First-principles data

| Formula | Space group | System | Method | Paramagnetic DMFT band gap [eV] | Correlation-induced mass enhancement calculated with DMFT | γ per formula unit (DMFT) [mJ/(mol K²)] | Largest long-lived local moment of the paramagnet along a single axis from dynamical mean-field theory [μB] | Maximum DMFT instantaneous local moment √⟨m_z²⟩ [μB] |
|---|---|---|---|---|---|---|---|---|
| Nb3AlC2 | P63/mmc | j: 0.0, double counting: fixed, bands: r2scan, kelvin: 600 | r2SCAN+DMFT at 600 K with J = 0 eV and a fixed double counting, paramagnetic | 0.0 | 1.06 | 3.8 | 0.05 | 1.60 |